We ran DFT (r2SCAN) on TmTiGe in P4/nmm and found that its net moment without 4f moments is 0.51 μB per formula unit, its magnetisation without 4f moments is 0.097 T and its spin polarisation at Fermi level percent without 4f moments is -34.

When PrMnSi in P4/nmm, tetragonal is calculated with DFT (r2SCAN), the net moment without 4f moments is 0.66 μB per formula unit, the magnetisation without 4f moments is 0.12 T and the spin polarisation at Fermi level percent without 4f moments is -13.